Simulation summary

Q: What does r²SCAN+U give for GdCuO₂ (R-3m)?
A: The unit cell volume (hexagonal axes) is 192.6 Å³, the number of formula units Z is 3 and the volume per atom is 16.05 Å³.

Q: What does PET-OMat-S (machine-learned potential) give for RbMoBr₆ (R-3m)?
A: The unit cell volume (hexagonal axes, 24 atoms) is 860.4 Å³ and the volume per atom is 35.85 Å³.

Q: What does r²SCAN+D4 give for IO₂F (P2₁2₁2₁)?
A: The unit cell volume is 232.5 Å³ and the number of formula units Z is 4.

Task: estimate the rVV10 result for MgTe (C2/m).
Answer: unit cell volume (Z = 4) 267.3 Å³ and volume per atom 33.41 Å³

Task: estimate the rVV10 result for GaN (P6₃/mmc).
Answer: unit cell volume 63.96 Å³ and number of formula units Z 2

Task: estimate the r2SCAN meta-GGA result for LiIn₃F₆ (Fm-3m).
Answer: unit cell volume (Z = 4) 587.2 Å³

Q: What does r2SCAN meta-GGA give for Ba₂SrPd (Immm)?
A: The unit cell volume (8 atoms) is 391.4 Å³.

Q: What does r2SCAN meta-GGA give for Rb₃KLi₂Fe₂F₁₂ (Pn-3m)?
A: The unit cell volume is 540.0 Å³, the number of formula units Z is 2 and the volume per atom is 13.50 Å³.